With r2SCAN meta-GGA, we obtain for Y3OsO7 (space group C2221, no. 20) a spacing between the uppermost valence band and the next one of like spin of 0.08 eV.

Calculations on the MgBiO3(11-20) surface (space group R-3, no. 148) (film 8.4 angstroms in thickness) with HSE06 hybrid DFT yield a mean NN distance of 2.009 Å, a film thickness measured between the outermost atomic centers of 7.187 Å and a smallest interatomic separation of 1.922 Å.

With PET-OMAD-S+D3(BJ) (machine-learned potential), we obtain for ordered AlP0.5Sb0.5 (space group R3m, no. 160) ((10-10)-plane biaxial strain: -3%) a volume of 22.9 Å³ per atom.

Calculations on InGeSe (space group R-3m, no. 166) with r2SCAN+rVV10 and r2SCAN yield a frequency ω of the strongest infrared-active mode of 175 cm-1, an intensity of the strongest infrared line of 261 km/mol, a sum of IR intensities of 305 km/mol and a largest ωLO among the polar modes of 231 cm-1.

With HSE06 hybrid DFT, we obtain for AgCdAlTe3 (space group C2221, no. 20) a ΔEf of -0.53 eV atom⁻¹.

Calculations on Ag2Ni (space group P-3m1, no. 164) with EAM (force field) yield a GH of 38.41 GPa, a polycrystalline Young's modulus (Hill) of 103.6 GPa, an elastic constant C11 of 177.8 GPa, an elastic constant C12 of 86.95 GPa, an elastic constant C13 of 75.39 GPa and an elastic constant C33 of 194.3 GPa.

With r2SCAN+rVV10 with HSE06 band edges, we obtain for enargite Cu3AsS4 (110) covered by tetragonal K2PdCl4 (111) a valence band lineup (film measured from the substrate) of -1.94 eV and a conduction band lineup (film measured from the substrate) of 0.137 eV.

Calculations on CrIr (space group P4/mmm, no. 123) with HSE06 hybrid DFT yield a volume of 12.7 Å³ per atom.

Calculations on the (310) surface of Y3Ge2 (space group P4/mbm) with r2SCAN meta-GGA yield a γ_surf of 1.18 J/m².

With r2SCAN+U, we obtain for the Cu3Ti2Nb2O12(210) surface (space group Pn-3, no. 201) (remark: may be polar) a γ_surf of 1.35 J/m².

Calculations on MoCrRuPt (space group Pmmm, no. 47) with r2SCAN meta-GGA yield a bulk elastic modulus of 240 GPa.

With PET-OMAD-S (machine-learned potential), we obtain for CsNaSe (space group P-6m2, no. 187) (remark: without LO-TO splitting) a highest-frequency Γ mode without LO–TO splitting of 205 cm-1.